BaPtSe6 (P-1, No. 2) by DFT (PBEsol) => lowest q = 0 optical phonon frequency ν_opt (minus sign if imaginary) 28.90 cm⁻¹
La5AuSe4 (Immm), (001) surface, ending in LaSe over LaSe, LaSe and LaAu and, on the other side, ending in LaSe over LaAu by r2SCAN+rVV10 => average surface energy 1.08 J/m², average isotropic surface stress (positive = tensile) 0.8 N/m
Sr2BeSi2O7 (P-42_1m, No. 113) by DD-RSH-CAM with spin-orbit coupling => computed DD-RSH-CAM E_g(min. direct) − E_g(fundamental) 0.20 eV
rock-salt TaC, substitutional bismuth impurity at the tantalum site, 1/27 substitution by DFT (r2SCAN) => density of electronic states g(E) within roughly 0.4 eV on either side of the Fermi level 0.260 states/eV per atom
Sr3Rh2O7 (Ccce) by DFT (r2SCAN) => DOS at E_F 0.37 per eV per atom
CaAgZn2 (Cmcm, No. 63) by DFT (r2SCAN) => Ca-site V_zz 1.51 ×10²¹ V/m², η of the EFG at Ca 0.26, Ca NQCC (absolute value) 1.49 MHz, highest pure quadrupole resonance frequency of calcium 0.317 MHz, Ag-site V_zz 7.28 ×10²¹ V/m², η of the EFG at Ag 0.71
Sn0.34Ga0.33Zn0.33Ox glass by r2SCAN+rVV10 (remark: a learned potential made the glass) => mass per unit volume 5.96 g cm⁻³
CaTi3N4 (P63/mmc) by DFT (r2SCAN) => incompressibility 237 GPa
C16H36N4NiO4P2S4 (P-1, No. 2) by r2SCAN+rVV10 => computed direct band gap 1.66 eV
Ni5Pd2Pt5 (C2/m, No. 12) by DFT (r2SCAN) => magnetic moment per atom 0.60 Bohr magnetons per atom
Mg4Ta2O9 (P21/c) by hybrid DFT (HSE06) => heat of formation -2.86 eV/atom
LiYTi2O6 (R3), -0.5% uniaxial strain along [11-20] by PBEsol0 => computed E_gap 5.55 eV
Ni2HfSi (P6_3/mmc, No. 194) by DFT (r2SCAN) => N(E_F) including spin-orbit coupling 0.68 per eV per atom, atomization energy per atom with SOC 5.71 eV/atom
PbTcO4Br (C2/m, No. 12) by r2SCAN+rVV10 => mean Bader charge on lead atoms 1.45 e, mean Bader charge on technetium atoms 2.61 e, mean Bader charge on oxygen atoms -0.87 e, mean Bader charge on bromine atoms -0.57 e
Lu4Al2C5 (P-1, No. 2) by DFT (r2SCAN) => theoretical density 8.57 g cm⁻³, E_hull (compound itself excluded from the hull) 25 meV per atom, atomization energy per atom 6.18 eV/atom, total density of states (TDOS) at E_F 0.10 per eV per atom
Ba2InV3O11 (P2_1/c, No. 14) by DFT (r2SCAN) => hull distance 16 meV per atom, atomization energy per atom 5.81 eV/atom, theoretical density 4.72 g cm⁻³
Si0.38Mg0.36B0.26Ox glass by DFT (r2SCAN) (remark: a learned potential made the glass) => static dielectric constant 5.93
Ag2In2Te3S (C2, No. 5) by DFT (r2SCAN) => large-polaron binding energy for holes 9 meV, binding energy E_b of the Frohlich electron polaron 4 meV
α-quartz SiO2 (P3221), As on Si's site next to a vacancy of Si by DFT (r2SCAN) (remark: As_Si–v_Si(+1) may not be converged) => (+/0) donor level above the valence band 1.61 eV
Sr2Rh4AgSn3 (P-4m2, No. 115) by DFT (r2SCAN) => volume per atom 21.8 Å³ per atom
RuZn3 (I4/mmm, No. 139) by DFT (r2SCAN) => magnetic moment per atom 0.00 Bohr magnetons per atom
BaCaIr2Ge6 (Amm2, No. 38), under 9 GPa pressure by DFT (PBEsol) => lowest q = 0 optical phonon frequency ν_opt (minus sign if imaginary) 79.09 cm⁻¹
Ca2Mg(PO4)2·2H2O (P-1), La on Ca's site, in the growth that favours it most by r2SCAN with HSE06 band edges (remark: further charges may be stable) => ΔH_f (E_F = E_VBM + E_g/2) 1.29 eV
Ca2NbIr3 (P63/mmc) by DFT (r2SCAN) => computed E_gap 0.00 eV
BaSrMg2F8 (I-4) by DFT (r2SCAN) => max. phonon frequency 599 cm⁻¹, highest Γ-point LO phonon wavenumber 599 cm⁻¹, average phonon frequency 249 cm⁻¹, Θ_D from the first moment of the phonon DOS 477 K, largest phonon band gap 100 cm⁻¹, zero-point vibrational energy 46.3 meV per atom
Pb3SnTe4 (Pm-3m, No. 221), n-type carriers by r2SCAN with spin–orbit coupling (remark: The undoped crystal's own electrons and holes change the coefficient by 10 μV/K or more up to 10¹⁹ per cm³ at 300 K, up to 10¹⁹ at 600 K and up to 10²⁰ at 900 K, and the second set's often at heavier doping and lower temperature too. Those values hang on the overlap, and on giving electrons and holes the same relaxation time. r2SCAN can close a real gap. HSE06 gives these bands no gap) => 900 K Seebeck coefficient when doped to 1e+18 carriers per cubic centimeter -29 μV K⁻¹, 900 K Seebeck coefficient when doped to 1e+19 carriers per cubic centimeter -53 μV K⁻¹, 900 K Seebeck coefficient when doped to 1e+20 carriers per cubic centimeter -128 μV K⁻¹
ZnBeSe2 (P-4m2) by DFT (r2SCAN) => n_o 2.437, index of refraction for c-polarized light 2.458
LiPbCeSe3 (P2_1/m, No. 11) by r2SCAN+rVV10 => mean Bader charge on lithium atoms 0.87 e, mean Bader charge on lead atoms 0.96 e, mean Bader charge on cerium atoms 1.81 e, mean Bader charge on selenium atoms -1.21 e
AgP2BiSe6, freestanding sheet by DFT (LDA) (remark: doubtful) => E_vac − E_VBM 5.87 eV
NaSCN·2H2O (C2/c, No. 15), holes by HSE06 with spin–orbit coupling => 900 K Seebeck coefficient when doped to 1e+18 carriers per cubic centimeter 766 μV K⁻¹, 900 K Seebeck coefficient when doped to 1e+19 carriers per cubic centimeter 568 μV K⁻¹, 900 K Seebeck coefficient when doped to 1e+20 carriers per cubic centimeter 370 μV K⁻¹, 900 K Seebeck coefficient when doped to 1e+21 carriers per cubic centimeter 174 μV K⁻¹
Pr4O4Se3 (Amm2) by DFT (r2SCAN) => avg. on-site spring constant k of Pr 195 N/m, avg. on-site spring constant k of O 152 N/m, avg. on-site spring constant k of Se 85 N/m
AlGaSeS (Pm, No. 6) by BLYP+D3(BJ) => direction-averaged hole mass m_h (harmonic mean) 0.341 m_e, modulus of rigidity (Hill average) 22.95 GPa, isotropic Young's modulus in the Voigt–Reuss–Hill (VRH) scheme 57.89 GPa, Γ-point frequency of the computational cell's topmost phonon branch 429.1 cm⁻¹, E_mix (ref. Ga2SeS and Al2SeS, both P2/m) -27.39 meV per atom, VRH Poisson's ratio 0.261